monoclinic MnPd6Pt2 (C2/m, #12); r2SCAN; Mn 3d orbital occupancy per atom 5.4; occupied Mn 3d band centre relative to E_F -2.89 eV; Pd 4d orbital occupancy per atom 9.3; occupied Pd 4d band centre relative to E_F -2.67 eV; Pt 5d orbital occupancy per atom 9.0; occupied Pt 5d band centre relative to E_F -2.94 eV
cubic TaNb2Mo (F-43m, #216); r2SCAN; first-neighbor distance r(Nb–Nb) 2.82 Å; closest Ta–Mo contact distance 2.82 Å; closest Ta–Nb contact distance 2.82 Å
orthorhombic CrAsS (Pca2_1, #29); r2SCAN + spin-orbit coupling; spin contribution to the magnetization 0.66 T
YRuZn (Imma); r2SCAN; shear modulus of elasticity 40.3 GPa; Young modulus 109 GPa; lateral contraction ratio ν 0.35; crystal density 7.91 g/cc; B 119 GPa; universal elastic anisotropy index 1.6
TiTaNiAu (P4mm); SevenNet-l3i5 (machine-learned potential); enthalpy of formation -0.32 eV per atom
alpha-Ge3N4; DD-r2SCANH with spin-orbit coupling; energy by which the lowest direct gap exceeds the band gap with the DD-r2SCANH functional 0.05 eV
Ca2LaNbO6 (P21/c); r2SCAN; La 5d orbital occupancy per atom 1.2; DOS-weighted average of E − E_VBM over occupied La 5d states -2.36 eV; La 4f orbital occupancy per atom 0.3; DOS-weighted average of E − E_VBM over occupied La 4f states -1.24 eV; Nb 4d orbital occupancy per atom 2.5; DOS-weighted average of E − E_VBM over occupied Nb 4d states -3.26 eV
orthorhombic Y2Ir2Ga (Immm, #71); vdW-DF3-opt1; enthalpy of formation -0.90 eV per atom
orthorhombic V3Ir3Pt2 (Immm, #71); r2SCAN; V 3d orbital occupancy per atom 3.8; occupied V 3d band centre relative to E_F -2.22 eV; Ir 5d orbital occupancy per atom 7.9; occupied Ir 5d band centre relative to E_F -3.56 eV; Pt 5d orbital occupancy per atom 8.9; occupied Pt 5d band centre relative to E_F -4.27 eV
rhombohedral RbTmS2 (R-3m, #166), (10-14) surface, top layer S, then RbTm; r2SCAN+rVV10; out-of-plane displacement of outer sulfur atoms (positive away from the slab centre) 0.00 Å
tetragonal Nd5AlSe4 (I4/m, #87); r2SCAN+rVV10; enthalpy of formation -1.80 eV per atom
cubic GeTe(110)/ScAlN2(110) [wurtzite (10-10)] stack, lattice match 2; r2SCAN+rVV10; work of separation per unit area 1.21 J m-2; smallest cross-interface atomic separation 1.91 Å; interfacial dipole energy 2.07 eV